DFT results

Q: What does r2SCAN+U give for Bi14Mg3Ni5As2O48 in Cmmm, #65?
A: The unit cell volume (Z = 2) is 1763 Å³.

Task: estimate the r2SCAN+rVV10 result for cubic potassium hexabromostannate.
Answer: unit cell volume 1156 Å³ and number of atoms in the cell 36